DFT results

formula & symmetry & case & theory & remark & result \\
\hline
orthorhombic RbBeCl$_{3}$ & Cmc2$_{1}$ & uniaxial ε_[001] = +2.4%, ε$_{⊥}$ = 0 & DFT (r2SCAN) & - & static relative permittivity 5.5 \\
monoclinic ordered SnS$_{0.25}$Se$_{1.75}$ & Cm & ultrathin sheet, 1-layer slab & SCAN & doubtful & conduction band minimum below the vacuum level 5.22 eV \\
monoclinic Y$_{2}$NiCoO$_{6}$ & P2$_{1}$/c & - & r²SCAN+U & - & ΔE$_{hull}$ 0.0 meV/atom; calculated density 6.09 g/cm³ \\
monoclinic Cs$_{2}$Ba$_{2}$NpO$_{6}$ & C2/m & - & r²SCAN+U & - & number of 5p electrons per cesium atom in filled states 5.9; Cs 5p-band center vs. VBM (occupied states) -7.89 eV; number of 5p electrons per barium atom in filled states 5.9; Ba 5p-band center vs. VBM (occupied states) -10.89 eV; number of 6d electrons per neptunium atom in filled states 1.7; Np 6d-band center vs. VBM (occupied states) -2.49 eV \\
Pm-3m KMgF3(100) on P4/nmm BaHfN2(001) & - & - & r²SCAN+rVV10 & - & work of separation per unit area 2.13 J m⁻²; minimum atom–atom distance between film and substrate 2.11 Å; interface dipole 1.38 eV \\
tetragonal La$_{2}$RuGaSb & P4/mmm & - & DFT-PBEsol & - & formation energy -0.63 eV/atom \\
hexagonal ZrTiSn(10$\bar{1}$0) & P$\bar{6}$2m & 6.4 Å thick & r²SCAN+SOC & doubtful: it includes the strain energy of another functional's geometry & surface energy γ 2.04 J m⁻² \\
monoclinic Y$_{6}$AsSb$_{5}$ & C2/m & - & DFT-PBEsol & without LO-TO splitting & highest Γ-point phonon frequency 184 1/cm \\